Computed values

Compound; Space group; Theory; Remark; Result
Nb2IrB2; Pnnm; DFT (PBE); -; total spin moment 0.00 μB/formula unit
Cs2AuAlAs2; Ibam; r2SCAN meta-GGA; -; total magnetic moment per formula unit 0.00 μB
Fe3Nb(PO4)6; R3; r2SCAN+U; -; magnetic moment per formula unit 9.00 μB
Mg3Zr5; Amm2; r2SCAN meta-GGA; the magnetic order is undecided; total magnetic moment 0.71 μB/formula unit